Simulation summary

## intermetallic BaPb (Cmcm)
PET-OMat-S (machine-learned potential) results
conventional cell volume (Z = 4): 344.0 Å³
volume per atom: 43.00 Å³

## titanium tin oxide Ti₂SnO₅ (I4mm)
r²SCAN+rVV10 results
volume of the conventional unit cell: 187.4 Å³
number of formula units Z: 2

## silver molybdenum oxide Ag₃Mo₂O₈ (R3̄m)
r²SCAN results
cell volume (hexagonal axes, 39 atoms): 574.9 Å³
volume per atom: 14.74 Å³

## cadmium lead sulfide CdPbS₂ (P4/mmm)
GGA-PBE results
unit cell volume (Z = 1): 87.90 Å³

## MgHgSeTe (R3m)
BEEF-vdW results
cell volume V (hexagonal axes): 391.3 Å³
number of formula units Z: 3

## nickel phosphide Ni₃P (Pm3̄m)
PET-OMat-S (machine-learned potential) results
unit cell volume: 42.34 Å³
number of formula units Z: 1

## Y₂S₂Se (Immm)
r²SCAN results
unit cell volume: 276.3 Å³
number of formula units Z: 2

## magnesium sulfide MgS (R3m)
r²SCAN results
cell volume V (hexagonal axes, 24 atoms): 544.5 Å³

## La₄GeP₂Se (Cmmm)
GGA-PBEsol results
volume of the conventional unit cell: 441.7 Å³
number of formula units Z: 2
volume per atom: 27.61 Å³

## Y₃Sc₂BN₆ (Cm)
r²SCAN results
conventional cell volume: 313.2 Å³
number of atoms in the cell: 24

## NaNb₂O₄Br₃ (Cmm2)
r²SCAN+rVV10 results
unit cell volume: 385.4 Å³
number of atoms in the cell: 20
volume per atom: 19.27 Å³

## scandium rhodium oxide ScRh₃O₆ (Pc)
r²SCAN results
unit cell volume: 207.6 Å³
number of formula units Z: 2

## gold thorium nitride AuTh₂N₂ (I4/mmm)
GGA-PBEsol results
unit-cell volume: 200.4 Å³
number of atoms in the cell: 10
volume per atom: 20.04 Å³

## rock-salt LiCl (Fm3̄m)
GGA-PBE results
unit cell volume (Z = 4): 136.5 Å³
volume per atom: 17.07 Å³

## WO3 (Pm-3m)
r²SCAN results
volume of the conventional unit cell (Z = 1): 54.65 Å³

## NaYGeSe₄ (P2₁/m)
r²SCAN results
unit-cell volume: 371.3 Å³
number of formula units Z: 2